Calculated properties

[rVV10] PbSTe (P63mc, #186): frequency of the lowest Γ-point optical mode (negative values denote imaginary frequencies) = -50.16 cm-1
[PBEsol] MgHfPd2 (Fm-3m, #225), biaxially strained by +3% in the (111) plane, cell otherwise fixed: frequency of the lowest Γ-point optical mode (negative values denote imaginary frequencies) = 77.01 cm-1
[r2SCAN] BaLa2Se3 (P-3m1, #164): frequency of the lowest Γ-point optical mode (negative values denote imaginary frequencies) = 73.02 cm-1
[PBEsol] LaZn2Ge2 (P-3m1, #164): frequency of the lowest Γ-point optical mode (negative values denote imaginary frequencies) = 55.40 cm-1
[r2SCAN] SnPt3Ge2 (P6/mmm, #191), lattice parameters set to SnCo3Ge2 values: frequency of the lowest Γ-point optical mode (negative values denote imaginary frequencies) = -95.56 cm-1
[r2SCAN] Ca2Rh3Ni (R-3m, #166), uniaxial strain ε = +2% along [1-100]: frequency of the lowest Γ-point optical mode (negative values denote imaginary frequencies) = 101.7 cm-1
[PBEsol] RbC2O2 (C2/m, #12): frequency of the lowest Γ-point optical mode (negative values denote imaginary frequencies) = 65.13 cm-1
[HSEsol+SOC] CaHOBr (P63mc, #186): frequency of the lowest Γ-point optical mode (negative values denote imaginary frequencies) = 50.82 cm-1
[PBEsol] CdHg3ZnS5 (R3m, #160): frequency of the lowest Γ-point optical mode (negative values denote imaginary frequencies) = 20.58 cm-1, Tr(κ_L)/3 at 300 K = 1.328 W/m·K, lattice thermal conductivity perpendicular to the c axis at 300 K = 1.607 W/m·K, isotopically pure lattice thermal conductivity κ_pure at 300 K, averaged over x, y and z = 1.340 W/m·K
[PBEsol] ZrRuGa (Imma, #74): frequency of the lowest Γ-point optical mode (negative values denote imaginary frequencies) = -69.87 cm-1
[r2SCAN] Hf2S (P63/mmc, #194), +0.75% equibiaxial strain in (0001): frequency of the lowest Γ-point optical mode (negative values denote imaginary frequencies) = 79.60 cm-1
[r2SCAN] Sc3Si (P63/mmc, #194): frequency of the lowest Γ-point optical mode (negative values denote imaginary frequencies) = 78.39 cm-1
[B3LYP] ilmenite NiTiO3, uniaxial strain ε = -1.5% along [0001] (remark: not the ground state): frequency of the lowest Γ-point optical mode (negative values denote imaginary frequencies) = 187.0 cm-1
[r2SCAN] Ba3In2As3P (C2, #5), at p = 1 GPa: frequency of the lowest Γ-point optical mode (negative values denote imaginary frequencies) = 42.28 cm-1
[PBEsol] Pt7Cu (Fm-3m, #225): frequency of the lowest Γ-point optical mode (negative values denote imaginary frequencies) = 86.86 cm-1, electron-phonon coupling constant λ = 0.398, electronic mean free path at T = 300 K = 7.192 nm
[HISS] FrAgF5 (C2/m, #12): frequency of the lowest Γ-point optical mode (negative values denote imaginary frequencies) = 32.89 cm-1
[BEEF-vdW] Pd5Ni (P4/mmm, #123): frequency of the lowest Γ-point optical mode (negative values denote imaginary frequencies) = 70.66 cm-1
[PBEsol] In5AlP4As2 (P3m1, #156): frequency of the lowest Γ-point optical mode (negative values denote imaginary frequencies) = 31.32 cm-1
[PBEsol] cubic CsK2Sb: frequency of the lowest Γ-point optical mode (negative values denote imaginary frequencies) = 50.16 cm-1
[r2SCAN] NbRuNiAl (I-4m2, #119), at p = 8 GPa: frequency of the lowest Γ-point optical mode (negative values denote imaginary frequencies) = 162.9 cm-1
[WC] YGaSe2 (R-3m, #166): frequency of the lowest Γ-point optical mode (negative values denote imaginary frequencies) = 71.22 cm-1
[PET-OMat-S (machine-learned potential)] GdCuO2 (P63/mmc, #194), at p = 1.5 GPa: frequency of the lowest Γ-point optical mode (negative values denote imaginary frequencies) = 40.27 cm-1
[r2SCAN] In3GaN4 (R3m, #160): frequency of the lowest Γ-point optical mode (negative values denote imaginary frequencies) = 62.63 cm-1, Tr(κ_L)/3 at 300 K = 49.19 W/m·K, lattice thermal conductivity perpendicular to the c axis at 300 K = 54.07 W/m·K, isotopically pure lattice thermal conductivity κ_pure at 300 K, averaged over x, y and z = 50.04 W/m·K
[r2SCAN] ZnCdP4 (Pc, #7): frequency of the lowest Γ-point optical mode (negative values denote imaginary frequencies) = 67.76 cm-1, average ε_∞ = 8.944, directionally averaged long-wavelength refractive index = 2.991